Computed values

Task: estimate the DFT-r2SCAN result for monoclinic La2W2Si2C in #12.
Answer: reflectivity at 450 nm 47 %, reflectivity at 550 nm 46 %, reflectivity at 633 nm 47 % and reflectivity at 650 nm 47 %

Task: estimate the DFT-r2SCAN result for monoclinic La4CoNi in #11.
Answer: reflectivity at 450 nm 56 %, reflectivity at 550 nm 58 %, reflectivity at 633 nm 59 % and reflectivity at 650 nm 60 %

Task: estimate the DFT-r2SCAN result for tetragonal CuAu4Zn5 in #123.
Answer: reflectivity at 450 nm 62 %, reflectivity at 550 nm 63 %, reflectivity at 633 nm 75 % and reflectivity at 650 nm 79 %

Q: What does DFT-r2SCAN give for Mg3Ni7As4 in C2/m?
A: The reflectivity at 450 nm is 46 %, the reflectivity at 550 nm is 48 %, the reflectivity at 633 nm is 50 % and the reflectivity at 650 nm is 50 %.